Simulation summary

TiTaMoCo (space group Imm2)
functional: PBEsol+DMFT
electronic heat capacity coefficient γ: 15.376 mJ/(mol K²)

TiOsFeAl (space group F-43m), +2.4% biaxial strain in the (001) plane
functional: PBEsol+DMFT
electronic heat capacity coefficient γ: 14.316 mJ/(mol K²)

NiAs-type NbS
functional: PBEsol+DMFT
electronic heat capacity coefficient γ: 3.616 mJ/(mol K²)

HfTiNbSn (space group P4mm)
functional: PBEsol+DMFT
electronic heat capacity coefficient γ: 7.664 mJ/(mol K²)